Simulation summary

PBE+U run on KCa2V3O10 in P4/mmm finished: net moment = 0.00 μB/formula unit
r2SCAN+rVV10 run on K3GdF6 in P-3m1 (remark: the magnetic order is undecided) finished: net moment = 7.0 μB/formula unit
r2SCAN+U run on TlNiF5 in C2/c finished: net moment = 0.00 μB/formula unit
r2SCANh run on SrSiP2 in I-42d finished: net moment = 0.00 μB/formula unit
r2SCAN meta-GGA run on KCuSe in P4/nmm finished: net moment = 0.00 μB/formula unit
BEEF-vdW run on Mn2FePdNi2 in P4mm (remark: another spin order may be lower) finished: net moment = 12.11 μB/formula unit
HSE12 run on ErCrO3 in Pnma (remark: other calculations of this phase find no net moment) finished: net moment = 6.0 μB/formula unit
r2SCAN meta-GGA run on CsKFe2S4 in P2/c finished: net moment = 0.00 μB/formula unit